DFT results

crystal; space group; system; method; remark; result
Rb3NiPu2O9; P-3m1; -; r2SCAN+U; -; "magnitude of the Ni spin magnetic moment with spin-orbit coupling 1.66 μ_B; total spin mag. moment incl. SO coupling 4.79 μB per formula unit"
Ba3Cr2O8; C2/c; -; r2SCAN+U; -; bulk modulus B 78 GPa
monoclinic BaZnNiF₇; P2₁/c; -; HSE06; -; max abs(m) in Ni atomic spheres 0.85 μ_B
Rb2SrCaAs2; P-4m2; -; r2SCAN+rVV10 shifted to the HSE06 gap; -; "n∞ 2.37; high-frequency dielectric constant 5.60; refractive index at a wavelength of 589 nm 2.75; optical birefringence (λ → ∞) 0.029; Δn at 589 nm 0.031; direct-transition absorption onset at α = 1 × 10⁴ cm⁻¹ 2.25 eV"
P63/mmc Mg(0001) on Pm-3m CoGa(110); -; -; r2SCAN+rVV10; -; "separation work 2.24 J/m2; shortest nearest-neighbor distance across the interface 2.56 Å; work function difference (Mg minus CoGa) -1.12 eV"
rhombohedral Sc₂CF₂; R3̄m; -; rVV10; -; "Voigt–Reuss–Hill shear modulus 37.50 GPa; Hill-averaged Young's modulus 93.38 GPa; elastic tensor component C11 244.6 GPa; elastic tensor component C12 58.27 GPa; elastic tensor component C13 15.93 GPa"
stibioclaudetite (SbAsO₃); P2₁/c; nitrogen substitutional on oxygen (NO), atomic position 4e: 0.35, 0.64, 0.45; r2SCAN+rVV10 with HSE06 band edges; further charges may be stable; "transition level (+3/+1) above Ev 0.46 eV; transition level (+3/+1) below Ec 4.04 eV; donor level (+1/0) below Ec 3.92 eV; acceptor level (0/-1) above Ev 1.30 eV; acceptor level (0/-1) below Ec 3.20 eV"
rhombohedral Tl₃Sm₃HfS₈; R3̄m; -; r2SCAN+rVV10; -; "electron DOS mass mde 0.78 m_0; CB effective density of states at 300 K 1.7e+19 per cm³; E_CB2 − E_CB1 0.47 eV; hole effective mass 0.41 m_0; hole density-of-states effective mass 0.47 m_0; VB effective density of states at 300 K 8e+18 per cm³"
tetragonal Pd₅CuZn₄; P4/mmm; -; r²SCAN; -; DOS(EF) 0.27 per eV per atom
monoclinic RuPSe; P2₁/c; -; r²SCAN; -; "rms displacement u_rms of Ru along [100] at T = 298 K 0.050 Å; √⟨u_b²⟩ of Ru at 298 K 0.049 Å; √⟨u_c²⟩ of Ru at 298 K 0.049 Å; rms displacement u_rms of P along [100] at T = 298 K 0.062 Å; √⟨u_b²⟩ of P at 298 K 0.059 Å; √⟨u_c²⟩ of P at 298 K 0.062 Å"
CdZn3S2Se2; Amm2; on the lattice of MgZn3S2Se2; evGW0@PBEsol; -; theoretical direct band gap 2.365 eV
monoclinic C₃H₄N₄O₂; P2₁/c; -; HSE06; -; "theoretical smallest direct gap 6.33 eV; theoretical Eg (with SOC) 6.33 eV"
Sr2Sb2O5; Pnma; -; r²SCAN; -; "average second-order on-site IFC of Sr atoms 111 N/m; average second-order on-site IFC of Sb atoms 377 N/m; average second-order on-site IFC of O atoms 172 N/m"
MnFeGe; P-3m1; -; r²SCAN; -; "avg. Bader charge (Mn) 0.56 e; avg. Bader charge (Fe) -0.03 e; avg. Bader charge (Ge) -0.52 e"
SrLaAgAl; F-43m; -; r²SCAN; doubtful; directionally averaged resistivity–mean free path product 16.06 10⁻¹⁶ Ω m²
cubic BeWO₄; Pm3̄n; -; HSE06; -; theoretical energy gap 6.30 eV
monoclinic Rb₂BaThSe₄; P2/m; -; r2SCAN+rVV10; -; "hole mass along the b-axis 0.71 m_0; valence-band hole effective mass at an angle of 2° to the reciprocal axis a* 1.0 m_0; hole effective mass at 2° from the c axis 2.5 m_0"
olivine MgNiSiO₄; -; -; r2SCAN+U and HSE06; -; "wavenumber of the most intense infrared band 880 1/cm; intensity of the strongest IR band 644 km/mol; total integrated IR intensity 4096 km/mol; highest longitudinal-optic (LO) polar mode frequency 1061 1/cm"
trigonal ZrSi₂O₆; P3̄1m; (112̄2) facet; r²SCAN; -; surface energy γ 1.58 J/m2
monoclinic CuF₃; C2/m; (001) biaxial strain, ε = -0.8%; r2SCAN+D3(BJ); without LO-TO splitting; maximum zone-center phonon frequency (no LO-TO splitting) 522 1/cm
FeZrF6; P-1; -; r2SCAN+U; -; bulk modulus B 8 GPa
orthorhombic In₁₄SnSb; Amm2; -; r²SCAN; -; "nearest-neighbour bond length d(In–Sb) 3.00 Å; nearest-neighbour bond length d(In–Sn) 3.02 Å; smallest indium–indium separation d_min 3.08 Å"
orthorhombic BaSrMgSbAs; Cmc2₁; -; r2SCAN+rVV10; -; "bulk-to-shear modulus ratio 1.71; longitudinal sound velocity vL 3.86 km/s; shear-wave speed cs 2.21 km/s; average sound speed v_avg 2.46 km/s; Debye temperature TD 228 K; minimal lattice thermal conductivity (k_min) 0.45 W m⁻¹ K⁻¹"
tetragonal ordered NbW₀.₈Mo₀.₂; P4/mmm; -; PBEsol; -; bulk modulus B 246 GPa